Calculated properties

orthorhombic Mn$_2$SnTe$_4$ in No. 62 | r2SCAN+rVV10 | heat of formation: -0.36 eV atom⁻¹
triclinic BaAu$_2$SnSeS$_3$ in No. 1 | HSE06 + spin-orbit coupling | relaxation-time-normalized electrical conductivity of the undoped crystal along its most conductive axis at 900 K: 0.00068 ×10¹⁸ per Ω m s | σ/τ (no doping, second principal direction, T = 900 K): 0.00050 ×10¹⁸ per Ω m s | lowest principal conductivity over scattering time at 900 K without doping: 0.00049 ×10¹⁸ per Ω m s
cubic strontium telluride (100) on a cubic barium stannate (100) substrate | r2SCAN+rVV10 with HSE06 band edges | VBO (film − the substrate): 2.32 eV | CBO (film − the substrate): 1.93 eV
tetragonal Hf$_2$ZrZn in No. 123 | r2SCAN meta-GGA | bare intraband plasma frequency ħω_p: 4.20 eV | minimum principal-axis bare plasma energy ħω_p,min: 2.80 eV | lowest volume plasmon energy E$_p$: 16.48 eV | −ε′/ε″ (633 nm): 0.07 | solar absorptance at zero transmittance: 42 % | daylight transmittance of a 10 nm film: 22 %
monoclinic CsCr$_5$S$_8$ in No. 12, evaluated at temperature T = 300 K | r2SCAN meta-GGA | median group velocity v$_g$ of the heat carriers in the direction of maximum thermal conductivity: 2.2 km/s | median lifetime of the phonons responsible for heat conduction along the easiest heat-flow direction: 7.1 ps
Cs2Ga2BrCl5 in P1 | DFT (PBEsol) (remark: doubtful: the cell and its end members may not have kept one structure) | formation energy referenced to the P$\bar{1}$ phases of CsGaCl$_3$ and CsGaBr$_3$: 2.561 meV atom⁻¹
β-MoSi2 in P6222, (10-10) surface, ending in half a plane of Si over Mo, from the bulk band edges | HSE06 hybrid DFT | VBM depth below vacuum: 4.28 eV
monoclinic Cs$_2$S$_2$O$_3$·H$_2$O in No. 12 | r2SCAN meta-GGA | Cs rms displacement from equilibrium along a, ⟨u_a²⟩^(1/2), at 298 K: 0.158 Å | root-mean-square displacement of cesium atoms along b at 298 K: 0.153 Å | root-mean-square displacement of cesium along the c axis at 298 K: 0.168 Å | H rms displacement from equilibrium along a, ⟨u_a²⟩^(1/2), at 298 K: 0.212 Å | root-mean-square displacement of hydrogen atoms along b at 298 K: 0.216 Å | root-mean-square displacement of hydrogen along the c axis at 298 K: 0.255 Å
triclinic Cu$_8$Au$_2$Ga in No. 2 | r2SCAN meta-GGA | plasma energy ħω_p: 7.49 eV | v$_F$,rms: 9.83 ×10⁵ m/s | λ × ρ$_0$: 8.88 ×10⁻¹⁶ Ω m² | minimum plasma energy ħω_p: 7.09 eV | maximum plasma energy ħω_p: 7.80 eV | product of resistivity and electron mean free path along the most favourable axis: 8.06 ×10⁻¹⁶ Ω m²
cubic GaSb in No. 225 | r2SCAN meta-GGA | bulk modulus K: 64 GPa; vs experimental value: GaSb (zincblende, F-43m): bulk modulus 57.8 GPa
orthorhombic Sr$_3$AlSb$_3$ in No. 64, (201) facet, outermost layer Sr, subsurface Sb, Sr, Sb, Al, Sr, Sb and Sr, from the bulk band edges | HSE06 hybrid DFT | VBM depth below vacuum: 3.73 eV
hexagonal ZnTe in No. 186, Cu substitutional on Zn (Cu$_{\mathrm{Zn}}$), 2b position, (x, y, z) = (1/3, 2/3, 0.12), growth chemical potentials giving the defect its lowest E$_{form}$ | r2SCAN+rVV10 with HSE06 band edges (remark: further charges may be stable) | defect formation energy E^f for a mid-gap Fermi level: -0.27 eV